First-principles data

1. Pt3C2O2 (space group P-31m): r²SCAN+rVV10 cell volume (14 atoms) 212.8 Å³
2. ZnHgSe2 (space group Cm): PBE0 cell volume 417.8 Å³, number of formula units Z 4, volume per atom 26.11 Å³
3. Cd3Hg3S4Se2 (space group P1): r2SCAN meta-GGA cell volume (Z = 1) 323.0 Å³
4. NbV5 (space group P2/m): DFT (PBEsol) cell volume (Z = 1) 82.46 Å³
5. Li5TiP3 (space group C2/c): r²SCANh cell volume (Z = 4) 595.8 Å³, volume per atom 16.55 Å³
6. AgAlGe (space group F-43m): PET-OMAD-S (machine-learned potential) cell volume 228.1 Å³, number of formula units Z 4
7. PbAlO(BO3) (space group Pnma): r2SCAN meta-GGA cell volume (Z = 4) 324.8 Å³, volume per atom 11.60 Å³
8. BaLa2Si28N40 (space group P1): r2SCAN meta-GGA cell volume 849.9 Å³, number of atoms in the cell 71
9. HfNbN2 (space group P63/mmc): r2SCAN meta-GGA cell volume 89.28 Å³, number of formula units Z 2
10. YCuNiB2C (space group I-4m2): SevenNet-l3i5 (machine-learned potential) cell volume 133.9 Å³, number of formula units Z 2
11. sinoite (Si2N2O): DFT (PBEsol) cell volume 239.8 Å³, number of formula units Z 4
12. CaTiF6 (space group R-3): r2SCAN meta-GGA cell volume (hexagonal axes) 389.8 Å³, number of atoms in the cell 24, volume per atom 16.24 Å³
13. rhombohedral Al4C3 (space group R-3m): PW91 cell volume (hexagonal axes) 245.3 Å³, number of atoms in the cell 21
14. MgY3GaSi (space group I4/mmm): r²SCAN+D3(BJ)-ATM cell volume (24 atoms) 561.9 Å³
15. SnSSe (space group C2/m): PET-MAD-S 1.6+D3(BJ) (machine-learned potential) cell volume (Z = 4) 295.6 Å³
16. TiCo3 (space group P63/mmc): MEAM (force field) cell volume 186.4 Å³, number of atoms in the cell 16
17. HfZrGeSiO8 (space group I-4): MACE-MPA-0 (machine-learned potential) cell volume 250.1 Å³, number of formula units Z 2, volume per atom 10.42 Å³
18. Sr2Ca2SiGe (space group Imma): r2SCAN meta-GGA cell volume (24 atoms) 756.7 Å³, volume per atom 31.53 Å³
19. Sr2Pb3F10 (space group R-3m): r²SCAN+rVV10 cell volume (hexagonal axes) 747.9 Å³, number of formula units Z 3, volume per atom 16.62 Å³
20. YIr2Si2 (space group P4/nmm): r2SCAN meta-GGA cell volume (Z = 2) 165.7 Å³, volume per atom 16.57 Å³
21. SrCuBS4 (space group P42/mnm): r2SCAN meta-GGA cell volume 639.2 Å³, number of atoms in the cell 28, volume per atom 22.83 Å³
22. Cs2PmTbO4 (space group P2/m): r2SCAN meta-GGA cell volume 154.6 Å³, number of formula units Z 1
23. Ga3BPAs2Sb (space group P1): PET-OMAD-S (machine-learned potential) cell volume (Z = 1) 164.5 Å³, volume per atom 20.57 Å³
24. Ba4O3 (space group Pm-3m): optB86b-vdW cell volume (7 atoms) 169.9 Å³